Simulation summary

Task: estimate the DFT-r2SCAN result for (VO)2(SeO3)3 (space group P21/c).
Answer: hole effective mass along the b axis 4.3 m₀, m* of holes at 2° from the c-axis 10 m₀ and effective mass of holes at 2° to the bc-plane normal 25 m₀

Q: What does MS-B86bl give for monoclinic Ge$_5$C (space group P2$_1$)?
A: The electronic DOS in a window of about ±0.4 eV centered on the Fermi energy is 0.288 states/eV per atom.

Task: estimate the DFT-HSE06 result for a Mg–vacancy defect pair (Mg$_\text{Hf}$–V$_\text{O}$) in ordered Hf$_{0.5}$Zr$_{0.5}$O$_2$ (space group Pc) (atomically ordered alloy).
Answer: net spin magnetic moment m$_s$ at defect charge 0 0 μB, net spin magnetic moment m$_s$ at defect charge -1 1 μB, net spin magnetic moment m$_s$ at defect charge -2 0 μB and net spin magnetic moment m$_s$ at defect charge -4 0 μB

Task: estimate the r2SCAN+rVV10 result for monoclinic Al(OH)$_2$Cl·2H$_2$O (space group C2/c).
Answer: E$_{hull}$ 8 meV atom⁻¹, cohesive energy 4.08 eV per atom and density 1.81 g/cm^3